DFT results

According to r²SCAN, CeBaK2O4 (P2/m, #10) has a distance between the nearest cerium and oxygen atoms of 2.18 Å, a distance between the nearest barium and oxygen atoms of 2.64 Å and a distance between the nearest potassium and oxygen atoms of 2.74 Å. According to r²SCAN+rVV10, SnKCsTeSe2 (P-1, #2) has a distance between the nearest tin and selenium atoms of 2.48 Å, a distance between the nearest tin and tellurium atoms of 2.81 Å, a distance between the nearest potassium and selenium atoms of 3.28 Å and a distance between the nearest cesium and selenium atoms of 3.58 Å. At the r²SCAN level, BiYSr2O6 (Fm-3m, #225) shows a distance between the nearest bismuth and oxygen atoms of 2.06 Å, a distance between the nearest yttrium and oxygen atoms of 2.18 Å and a distance between the nearest strontium and oxygen atoms of 3.00 Å. At the r²SCAN+rVV10 level, Ba6Ge2NH (P2_1/c, #14) shows a distance between the nearest barium and nitrogen atoms of 2.69 Å, a distance between the nearest barium and hydrogen atoms of 2.88 Å and a distance between the nearest barium and germanium atoms of 3.31 Å. At the r²SCAN level, Ni3FeZr2 (R-3m, #166) shows a distance between the nearest iron and nickel atoms of 2.45 Å and a distance between the nearest zirconium and nickel atoms of 2.84 Å. According to r²SCAN+rVV10, SrBaAsH (P6_3mc, #186) has a distance between the nearest strontium and hydrogen atoms of 2.51 Å, a distance between the nearest barium and hydrogen atoms of 2.98 Å and a distance between the nearest strontium and arsenic atoms of 3.02 Å. At the r²SCAN+U level, MgCo4P8O28 (P1, #1) shows a distance between the nearest phosphorus and oxygen atoms of 1.49 Å, a distance between the nearest cobalt and oxygen atoms of 1.82 Å and a distance between the nearest magnesium and oxygen atoms of 2.07 Å. At the r²SCAN level, Pd15Mg4Te (P4/mmm, #123) shows a distance between the nearest magnesium and palladium atoms of 2.77 Å, a Pd–Pd nearest-neighbor distance of 2.77 Å and a distance between the nearest palladium and tellurium atoms of 2.80 Å. At the r²SCAN level, Al6Ga5La3 (Pmmn, #59) shows a distance between the nearest gallium and aluminum atoms of 2.58 Å, an Al–Al nearest-neighbor distance of 2.66 Å and a distance between the nearest lanthanum and gallium atoms of 3.20 Å. At the r²SCAN level, CoPt2 (Pnma) shows a distance between the nearest cobalt and platinum atoms of 2.62 Å. At the r²SCAN level, PaS2 (P-62m) shows a distance between the nearest protactinium and sulfur atoms of 2.77 Å. According to r²SCAN, Ni3Ti2 (Cmcm, #63) has a distance between the nearest titanium and nickel atoms of 2.42 Å.